According to r2SCAN meta-GGA, anhydrite (CaSO4) in Cmcm has a formation energy per atom of -2.39 eV/atom. Measurements on CaSO4 (Cmcm) find a formation enthalpy of -1434.5 kJ/mol (anhydrite, 298 K).

At the r2SCAN meta-GGA level, Cr3O8 in Cmmm, no. 65 shows a formation energy per atom of -1.56 eV/atom.

According to r2SCAN meta-GGA, Sc2PdGa in Fm-3m has a formation energy per atom of -0.78 eV/atom.

At the r2SCAN meta-GGA level, O6PbTeV in P-31c, no. 163 shows a formation energy per atom of -1.70 eV/atom.